Computed values

With DFT (PBE), we obtain for Mn1 S2 in Pnnm a magnetic moment of 0.00 μB per formula unit. With r2SCAN-L, we obtain for Au3 Mo1 in I4/mmm (remark: another spin order may be lower) a magnetic moment per formula unit of 1.15 μB. With vdW-DF-cx, we obtain for Cr3 Cs2 K1 Te6 in C2/m (remark: another spin order may be lower) a magnetic moment of 9.0 μB per formula unit. With r2SCAN+rVV10, we obtain for Bi1 Cu1 O1 Se1 in P4/nmm a magnetic moment of 0.00 μB/formula unit.